First-principles data

When Li4SnSe4 in Pnma is calculated with r2SCAN+rVV10, the unit-cell volume (Z = 4) is 812.2 Å³ and the volume per atom is 22.56 Å³.
When GaIn3AsPSb2 in #38 is calculated with r2SCAN meta-GGA, the conventional cell volume is 472.1 Å³, the number of formula units Z is 2 and the volume per atom is 29.51 Å³.
When SbNbO4 in Cmc21 is calculated with SevenNet-0 (machine-learned potential), the unit cell volume (24 atoms) is 352.8 Å³.
When Zr3YN in #31 is calculated with r2SCAN meta-GGA, the cell volume is 209.1 Å³, the number of atoms in the cell is 10 and the volume per atom is 20.91 Å³.